Computed values

Pt$_{2}$NiCo (No. 123) was studied in r2SCAN, where its shear modulus G equals 105 GPa, its E-modulus equals 272 GPa, its lateral contraction ratio ν equals 0.30, its crystallographic density D$_{x}$ equals 15.9 g/cm3, its B equals 227 GPa and its universal elastic anisotropy (A$_{U}$) equals 0.55.